Calculated properties

| formula | space group | system | theory | remark | result |
|---|---|---|---|---|---|
| Y6CP2Te3 | No. 12 | - | r²SCAN | - | colour CIELAB (L*) 64; colour CIELAB (a*) -2; colour CIELAB (b*) 2; colour CIELAB (C*) 3 |
| In3Au4Ag2 | No. 12 | - | r²SCAN | - | width of hyperbolic range 0.00 eV; mean interband ε2 from 800 to 2500 nm 49 |
| SnCuLa3Se7 | No. 173 | erbium at the lanthanum position, in the growth that favours it most | r2SCAN+rVV10 with HSE06 band edges | further charges may be stable | formation energy with Fermi level in mid gap 0.34 eV |
| AlGa2N3 | No. 44 | - | r²SCAN | - | magnetic moment 0.00 μB per atom |
| VRb2CsSe4 | No. 121 | - | r2SCAN+rVV10 | - | electron effective mass 1.30 electron masses |
| BiAuK4 | No. 15 | - | r²SCAN | - | electrons per atom (filled shells, Bi 6p) 4.6; band centre from the valence band top (filled shells, Bi 6p) -0.46 eV |
| LaMg4Si2 | P42/mnm | - | r²SCAN | - | mean Bader basin volume (La) 25.1 Å³; mean Bader basin volume (Mg) 8.1 Å³; mean Bader basin volume (Si) 43.2 Å³ |
| Tl2PaI4Br2 | C2/m | - | r2SCAN+rVV10 shifted to the HSE06 gap | - | onset of direct absorption at 1 per μm 4.06 eV; calculated onset above band gap 1.15 eV; onset of direct absorption at 10 per μm 5.17 eV; direct absorption at 589 nm 0.00 per μm; efficiency of an ideal solar cell 0.5 μm thick by direct absorption 0.9 % |